Computed values

Compound & Symmetry & System & Theory & Remark & Result \\
\hline
rhombohedral Dy-Ga compound DyGa$_{3}$ & R-3m & (10-14) surface & DFT (r2SCAN) & - & work function 4.2 eV \\
trigonal cadmium mercury selenide Cd$_{5}$HgSe$_{6}$ & P31m & - & DFT-PBEsol & - & lowest optical phonon at the zone centre (negative if imaginary) 28.98 cm⁻¹; mean lattice thermal conductivity at 300 K 2.451 W/(m K); lattice thermal conductivity along the c axis at 300 K 2.705 W/(m K) \\
CaNbSbO6 & P-31c & at 600 K & DFT (r2SCAN) & - & lattice thermal conductivity 3.2 W/(m K); isotopically pure lattice thermal conductivity 3.2 W/(m K); lattice thermal conductivity in 100 nm grains 2.6 W/(m K); lattice thermal diffusivity 1.1 mm²/s; isochoric heat capacity 2.85 MJ/(m³ K); heat capacity weighted anharmonic linewidth percent of frequency 4.5 \\
indium phosphide/tantalum pentoxide interface & - & - & DFT (r2SCAN) & a learned potential made the glass; this method failed its lab check & insulator density 6.855 g/cm³; insulator's optical permittivity 3.909 \\
hexagonal La-Hf-Bi compound La$_{3}$HfBi$_{5}$ & P6$_{3}$/mcm & neutral bismuth-site vacancy, site 4d at 1/3 2/3 0, Bi-rich & r²SCAN+rVV10 & - & unrelaxed formation energy 1.95 eV \\
orthorhombic potassium lithium manganese bromide K$_{2}$LiMnBr$_{5}$ & Cmc2$_{1}$ & - & hybrid DFT (HSE06) & - & theoretical band gap 5.0 eV \\
rhombohedral calcium neptunium phosphide CaNpP$_{2}$ & R-3m & - & DFT (r2SCAN) & - & interband ε2 (0.5 eV) 4.7; interband ε2 (0.75 eV) 3.5; interband ε2 (1 eV) 3.8; interband ε2 (1.25 eV) 4.8; interband ε2 (1.5 eV) 6.1; interband ε2 (2 eV) 8.7 \\
orthorhombic gadolinium ruthenium carbide GdRuC$_{2}$ & Cmcm & - & DFT (r2SCAN) & - & field gradient Vzz (Gd) -14.5 ×10²¹ V/m²; field gradient's asymmetry (Gd) 0.89; quadrupole coupling size (Gd) 447 MHz; highest NQR line (Gd) 251 MHz; field gradient Vzz (Ru) 8.62 ×10²¹ V/m²; field gradient's asymmetry (Ru) 0.82 \\
rhombohedral AgBS$_{2}$ & R3c & - & DFT (r2SCAN) & - & bulk modulus 32 GPa \\
Cu2PdSn & Pmmn & - & DFT (r2SCAN) & - & reflectance (450 nm) 44 %; reflectance (550 nm) 42 %; reflectance (633 nm) 70 %; reflectance (650 nm) 74 % \\
MgTi8O16 & P1 & - & r²SCAN+U & - & hole mass (at 8° from b) 2.1 m_e; hole mass (at 19° from c) 8.2 m_e; hole mass (at 19° from the normal to the bc plane) 19 m_e \\
cubic Co-Ni-Cu-Al compound CoNiCuAl & F-43m & - & PBEsol+DMFT & - & largest lasting moment of a d shell in the paramagnet 0.338 μB; largest instantaneous moment of a d shell 1.397 μB \\
orthorhombic calcium titanium tin oxide CaTi$_{2}$SnO$_{6}$ & Pmc2$_{1}$ & - & DFT (r2SCAN) & - & density 4.87 g/cm³; energy above competing phases 72 meV/atom; cohesive energy 6.11 eV/atom \\
Zn4SSe3 & R3m & - & Stillinger-Weber (force field) & - & volume 22 Å³/atom \\
trigonal La-Ir compound La$_{2}$Ir & P-3m1 & - & r²SCAN+rVV10 & - & absorption of a small sphere in water (400 to 700 nm) 21 μm²/μm³; absorption of a small sphere in water (700 to 1350 nm) 5.9 μm²/μm³ \\
wurtzite CdO & P63mc & +1% uniaxial strain along [1-100] & DFT-PBEsol & - & lowest optical phonon at the zone centre (negative if imaginary) 55.11 cm⁻¹ \\
CuNO3 & R-3c & - & DFT (r2SCAN) & - & gap slope with pressure -15.8 meV/GPa; theoretical gap slope with log volume 1.19 eV; theoretical least direct gap slope with log volume 0.46 eV; hydrostatic bulk modulus 75.8 GPa \\
monoclinic ordered CdAs$_{0.75}$P$_{1.25}$ & P2 & - & DFT-PBEsol & - & volume 23 Å³/atom \\
hexagonal Zr-Ga-Bi compound Zr$_{10}$Ga$_{3}$Bi$_{3}$ & P-62m & - & DFT (r2SCAN) & - & states at Fermi level with spin-orbit coupling 0.53 per eV per atom \\
orthorhombic manganese vanadium oxide MnVO$_{4}$ & Imma & - & G0W0 from HSE06 & - & least direct gap within one spin by G0W0 from HSE06 3.17 eV; splitting of the conduction edge between the spins by G0W0 from HSE06 0.00 eV; band gap by G0W0 from HSE06 3.02 eV; splitting of the valence edge between the spins by G0W0 from HSE06 0.00 eV \\
tetragonal CuEuSeF & P4/nmm & - & DFT (r2SCAN) & - & energy above hull 42 meV/atom; cohesive energy 4.57 eV/atom; density 7.35 g/cm³ \\
Sc3WN5 & C2/c & - & DFT (r2SCAN) & - & density 6.11 g/cm³; cohesive energy 6.38 eV/atom \\
rhombohedral rubidium indium sulfide RbInS$_{2}$ & R-3m & - & DFT-PBEsol & - & hole mass (harmonic mean over directions) 0.661 m_e; shear modulus (Hill average) 23.83 GPa; Young's modulus (Hill average) 61.28 GPa; elastic constant C11 80.12 GPa; elastic constant C12 36.29 GPa \\
Y3Ni8Rh & R-3m & - & DFT (r2SCAN) & - & states at the Fermi level 0.72 per eV per atom \\